Computed values

Within GGA-PBEsol, Sc2AlN3 (Immm) is found to have a computed smallest direct gap of 1.535 eV.
Within DD-RSH-CAM+SOC, Rb3NaI8 (Cm) is found to have a computed smallest direct gap of 2.261 eV.